Simulation summary

When RbKAuAs in P21/m is calculated with MACE-MPA-0 (machine-learned potential), the cell volume V is 258.8 Å³, the number of formula units Z is 2 and the volume per atom is 32.36 Å³. When hafnium boride (Hf2B) in R3m is calculated with r2SCAN+SOC, the cell volume V (hexagonal axes, 18 atoms) is 292.1 Å³ and the volume per atom is 16.23 Å³. We ran PET-OMat-S (machine-learned potential) on Ta3Fe in P4/mmm and found that its cell volume V (4 atoms) is 65.54 Å³. We ran MACE-MPA-0 (machine-learned potential) on the Nb-W-Mo compound Nb2WMo in Pmm2 and found that its cell volume V is 135.3 Å³, its number of formula units Z is 2 and its volume per atom is 16.91 Å³. We ran MACE-MPA-0 (machine-learned potential) on PtAg3 in Pm-3m and found that its cell volume V is 68.91 Å³ and its number of atoms in the cell is 4. When lanthanum vanadium oxide (LaVO3) in Pm-3m is calculated with GGA-PBEsol, the cell volume V (Z = 1) is 56.58 Å³. We ran r²SCAN on ScMg6Zn6 in Immm and found that its cell volume V is 462.8 Å³ and its number of formula units Z is 2. When the Mg-Rh-Zn compound MgRhZn in Imma is calculated with HSE06, the cell volume V is 189.3 Å³ and the number of atoms in the cell is 12.